Simulation summary

orthorhombic PaAgKTe3 (Cmcm) was studied in r2SCAN+rVV10, where its energy above hull (E_hull) equals 0.0 meV per atom, its cohesive energy equals 4.06 eV/atom, its ρ_calc equals 6.39 g/cm^3 and its SOC-corrected formation energy equals -0.973 eV/atom. cotunnite (lead dichloride) was studied in r2SCAN shifted to the HSE06 gap+SOC, where its absorption threshold for vertical transitions at α = 1 μm⁻¹ equals 3.55 eV, its calculated onset–gap separation (E_onset − E_gap) equals 0.21 eV, its absorption threshold for vertical transitions at α = 10 μm⁻¹ equals 3.97 eV, its direct absorption coefficient at 589 nm equals 0.00 per μm and its ideal solar conversion efficiency of a 0.5 micron thick PV cell without phonon-assisted absorption equals 1.0 %. monoclinic Mn6Se4TeS (Cm) was studied in r2SCAN meta-GGA, where its net magnetization equals 2.50 μ_B/atom. Within r2SCAN meta-GGA, monoclinic sodium heptafluoroniobate (C2/c) is found to have a me* of 46.00 m₀. monoclinic AlYSe3 (Cm) was studied in r2SCAN+rVV10, where its average net Bader charge per Y atom equals 1.95 e, its average net Bader charge per Al atom equals 2.22 e and its average net Bader charge per Se atom equals -1.39 e. A sheet of BaSeS (Cmcm) (3 layers) was studied in HSE06+D3, where its cleavage energy Ecl equals 0.25 J/m². BaPbNiF6 (P3) was studied in r2SCAN+U, where its energy above hull (E_hull) equals 14 meV per atom, its ρ_calc equals 6.64 g/cm^3 and its SOC-corrected formation energy equals -2.984 eV/atom. Within HSE06+SOC, Mg2CoH5 (P4/nmm) is found to have an a-axis Seebeck coefficient αa (undoped, T = 900 K) of -296 uV/K and an intrinsic Seebeck coefficient along the c axis at 900 K of -419 uV/K. an α-Al(111)/α-BaCu2Se2(001) stack was studied in r2SCAN+rVV10 (remark: this method failed a lab check: work of separation), where its work of separation equals 1.56 J/m². Within r2SCAN+U, PbFe3(PO4)(SO4)(OH)6 (R3m) is found to have an rms vibrational amplitude of lead in the c direction at 298 K of 0.101 Å, a 298 K rms displacement ⟨u_⊥c²⟩^(1/2) of lead atoms of 0.180 Å, an rms vibrational amplitude of iron in the c direction at 298 K of 0.085 Å, a 298 K rms displacement ⟨u_⊥c²⟩^(1/2) of iron atoms of 0.075 Å, an rms vibrational amplitude of hydrogen in the c direction at 298 K of 0.166 Å and a 298 K rms displacement ⟨u_⊥c²⟩^(1/2) of hydrogen atoms of 0.137 Å. Within an optimally tuned hybrid (PBE-based, with a spin-orbit correction), triclinic ordered GeTe0.25S0.75 (P-1) is found to have a calculated direct–fundamental bandgap difference (optimally tuned hybrid functional) of 0.11 eV. Within r2SCAN+U, orthorhombic NpInO4 (Cmmm) is found to have a mean atoms-in-molecules (AIM) basin volume for In of 11.9 Å^3, a mean atoms-in-molecules (AIM) basin volume for Np of 15.2 Å^3 and a mean atoms-in-molecules (AIM) basin volume for O of 13.8 Å^3. orthorhombic IrPrGe2 (Immm) was studied in r2SCAN meta-GGA, where its absorptive part of the interband relative permittivity at 0.5 eV equals 45, its absorptive part of the interband relative permittivity at 0.75 eV equals 28, its absorptive part of the interband relative permittivity at 1 eV equals 28, its absorptive part of the interband relative permittivity at 1.25 eV equals 18, its absorptive part of the interband relative permittivity at 1.5 eV equals 17 and its absorptive part of the interband relative permittivity at 2 eV equals 15. monoclinic ZnTeO4 (P2/c) was studied in r2SCAN meta-GGA, where its stiffness matrix element C11 equals 223 GPa, its stiffness matrix element C12 equals 107 GPa, its stiffness matrix element C13 equals 116 GPa, its stiffness matrix element C22 equals 218 GPa, its stiffness matrix element C23 equals 106 GPa and its stiffness matrix element C33 equals 307 GPa. Within MACE-MPA-0 (machine-learned potential), monoclinic ordered RuGe0.4Si0.6 (P2/m) is found to have a lowest ω_opt(Γ) (< 0 if imaginary) of 97.30 cm⁻¹. cubic zirconium oxide was studied in r2SCAN meta-GGA (remark: has imaginary modes), where its wavenumber of the most imaginary phonon mode equals -217 cm⁻¹, its maximum phonon frequency equals 691 cm⁻¹ and its highest zone-centre LO frequency equals 665 cm⁻¹. In the lab, it shows a zone-centre LO phonon of 680 cm⁻¹ (fluorite).